Simulation summary

NdAsO4 (I41/a) was studied in r2SCAN meta-GGA, where its conventional cell volume (24 atoms) equals 305.3 Å³. InAlGa2S6 (Cm) was studied in DFT-LDA, where its conventional cell volume (20 atoms) equals 389.9 Å³. Within DFT (PBEsol), In2NbSbO8 (Cm) is found to have a conventional cell volume (Z = 2) of 341.5 Å³ and a volume per atom of 14.23 Å³. Within r2SCAN+U, cesium calcium chromium fluoride (Cs2CaCrF6) (P4/mmm) is found to have a conventional cell volume of 171.8 Å³ and a number of formula units Z of 1. Within HSE06 hybrid DFT, strontium zirconium titanium oxide (Sr5ZrTi4O15) (R-3m) is found to have a conventional cell volume (hexagonal axes, 75 atoms) of 919.5 Å³. NiCo3Ge3Si (R3) was studied in DFT (PBEsol), where its conventional cell volume (hexagonal axes, 24 atoms) equals 280.6 Å³ and its volume per atom equals 11.69 Å³. yttrium indium aluminum nitride (YIn2Al2N5) (Cm) was studied in CHGNet 0.3.0+D3(BJ) (machine-learned potential), where its conventional cell volume equals 276.0 Å³ and its number of formula units Z equals 2. Within r2SCAN+rVV10, alpha-PtO2 (P-3m1) is found to have a conventional cell volume of 33.97 Å³ and a number of formula units Z of 1. 3R-WS2 (R3m) was studied in GFN1-xTB (tight binding), where its conventional cell volume (hexagonal axes, 9 atoms) equals 152.5 Å³. Within r2SCAN meta-GGA, La2AsF2 (P-3m1) is found to have a conventional cell volume of 108.6 Å³ and a number of formula units Z of 1. Within r2SCAN meta-GGA, Ta8Ni3C (P422) is found to have a conventional cell volume of 178.0 Å³ and a number of formula units Z of 1. indium tin sulfide (In4SnS4) (Pa-3) was studied in DFT (PBEsol), where its conventional cell volume equals 1903 Å³, its number of formula units Z equals 8 and its volume per atom equals 26.43 Å³. lutetium scandium oxide (LuScO3) (C2/m) was studied in MACE-MPA-0 (machine-learned potential), where its conventional cell volume (Z = 4) equals 263.6 Å³. scandium indium oxide (ScInO3) (R-3) was studied in HSE06+D3, where its conventional cell volume (hexagonal axes) equals 356.7 Å³ and its number of atoms in the cell equals 30. zirconium bismuth phosphide (Zr3Bi2P) (Cmcm) was studied in DFT (PBEsol), where its conventional cell volume (Z = 4) equals 526.9 Å³. the Mg-Ir-Rh-In compound Mg3Ir2RhIn3 (P-62m) was studied in MS-PBEl, where its conventional cell volume equals 157.1 Å³ and its number of formula units Z equals 1. Within DFT (PBEsol), Mg2ZnCd3Se3Te3 (Cm) is found to have a conventional cell volume of 706.9 Å³ and a number of formula units Z of 2. InTe (Fm-3m) was studied in DFT-LDA, where its conventional cell volume (8 atoms) equals 224.5 Å³. Within r2SCAN meta-GGA, NaLiTeO4 (P2/m) is found to have a conventional cell volume of 88.48 Å³ and a number of atoms in the cell of 7. the Ca-Y-Au compound Ca2YAu3 (Cmmm) was studied in r2SCAN+SOC, where its conventional cell volume equals 277.4 Å³ and its number of atoms in the cell equals 12. the Mg-Ta-Ir compound Mg3TaIr4 (P4/mmm) was studied in r2SCAN meta-GGA, where its conventional cell volume equals 119.9 Å³, its number of formula units Z equals 1 and its volume per atom equals 14.99 Å³. ZrTiSi2 (Pmn21) was studied in DFT (PBE), where its conventional cell volume equals 130.8 Å³ and its number of formula units Z equals 2. Within r2SCAN meta-GGA, SrGaGe (P-6m2) is found to have a conventional cell volume (Z = 1) of 74.25 Å³. Within r2SCAN meta-GGA, iron aluminum nitride (FeAl3N4) (P3m1) is found to have a conventional cell volume of 85.04 Å³ and a number of atoms in the cell of 8. Within r2SCAN+rVV10, K2NaSbSe4 (I-42m) is found to have a conventional cell volume (Z = 2) of 465.3 Å³. Within rVV10, tin bismuth oxide (SnBi4O7) (P-3m1) is found to have a conventional cell volume of 207.1 Å³, a number of formula units Z of 1 and a volume per atom of 17.26 Å³. Fr5HF4 (I4/m) was studied in r2SCAN+rVV10, where its conventional cell volume (20 atoms) equals 578.2 Å³. Within r2SCAN meta-GGA, the Ho-Al compound HoAl3 (R-3m) is found to have a conventional cell volume (hexagonal axes, Z = 15) of 1131 Å³. Sr2MgPbTe4 (P2/m) was studied in r2SCAN meta-GGA, where its conventional cell volume equals 274.3 Å³, its number of formula units Z equals 1 and its volume per atom equals 34.28 Å³. Within DFT (PBEsol), scandium indium gallium nitride (ScIn2GaN4) (R-3m) is found to have a conventional cell volume (hexagonal axes) of 274.2 Å³ and a number of formula units Z of 3. Within DFT (PBEsol), MgCd2Se2Te (Cmc21) is found to have a conventional cell volume (Z = 4) of 704.0 Å³. barium aluminum silicide (Ba3Al2Si2) (Immm) was studied in DFT (PBEsol), where its conventional cell volume (Z = 2) equals 426.2 Å³.